DFT results

FeRuRh<sub>6</sub> in No. 123
functional: DFT-r2SCAN
energy above the hull (EAH): 20 meV atom⁻¹
crystal binding energy relative to isolated atoms: 5.50 eV per atom
electronic density of states at the Fermi level N(E<sub>F</sub>): 0.98 per eV per atom
unenhanced Sommerfeld coefficient γ: 18.40 mJ/(mol K²)
crystal density: 11.85 g/cc

Ba4BiP in P4/mmm
functional: r2SCAN+rVV10
energy above the hull (EAH): 68 meV atom⁻¹
crystal binding energy relative to isolated atoms: 3.49 eV per atom
electronic density of states at the Fermi level N(E<sub>F</sub>): 0.49 per eV per atom
unenhanced Sommerfeld coefficient γ: 6.90 mJ/(mol K²)
crystal density: 5.19 g/cc
formation energy per atom including spin-orbit coupling: -0.989 eV per atom

La<sub>2</sub>TiRh<sub>4</sub>Ge<sub>3</sub> in No. 115
functional: DFT-r2SCAN
energy above the hull (EAH): 6 meV atom⁻¹
crystal binding energy relative to isolated atoms: 5.54 eV per atom
electronic density of states at the Fermi level N(E<sub>F</sub>): 0.52 per eV per atom
unenhanced Sommerfeld coefficient γ: 12.2 mJ/(mol K²)
crystal density: 8.50 g/cc

ScMgPd<sub>4</sub>In<sub>2</sub> in No. 166
functional: DFT-r2SCAN
energy above the hull (EAH): 3 meV atom⁻¹
crystal binding energy relative to isolated atoms: 4.16 eV per atom
electronic density of states at the Fermi level N(E<sub>F</sub>): 0.33 per eV per atom
unenhanced Sommerfeld coefficient γ: 6.16 mJ/(mol K²)
crystal density: 8.83 g/cc

MgNi<sub>4</sub>Bi in No. 216
functional: DFT-r2SCAN
energy above the hull (EAH): 144 meV atom⁻¹
crystal binding energy relative to isolated atoms: 3.73 eV per atom
electronic density of states at the Fermi level N(E<sub>F</sub>): 0.86 per eV per atom
unenhanced Sommerfeld coefficient γ: 12.24 mJ/(mol K²)
crystal density: 9.39 g/cc
formation energy per atom including spin-orbit coupling: 0.074 eV per atom

Ni3GaAl2 in P4/mmm
functional: DFT-r2SCAN
energy above the hull (EAH): 10 meV atom⁻¹
crystal binding energy relative to isolated atoms: 4.57 eV per atom
electronic density of states at the Fermi level N(E<sub>F</sub>): 0.41 per eV per atom
unenhanced Sommerfeld coefficient γ: 5.76 mJ/(mol K²)
crystal density: 7.04 g/cc

TaVPt2 in Cmmm
functional: DFT-r2SCAN
energy above the hull (EAH): 28 meV atom⁻¹
crystal binding energy relative to isolated atoms: 6.66 eV per atom
electronic density of states at the Fermi level N(E<sub>F</sub>): 0.52 per eV per atom
unenhanced Sommerfeld coefficient γ: 4.92 mJ/(mol K²)
crystal density: 16.82 g/cc
formation energy per atom including spin-orbit coupling: -0.657 eV per atom

Sc<sub>2</sub>Fe<sub>3</sub>Si in No. 194
functional: DFT-r2SCAN
energy above the hull (EAH): 0.0 meV atom⁻¹
crystal binding energy relative to isolated atoms: 4.89 eV per atom
electronic density of states at the Fermi level N(E<sub>F</sub>): 0.20 per eV per atom
unenhanced Sommerfeld coefficient γ: 2.88 mJ/(mol K²)
crystal density: 5.45 g/cc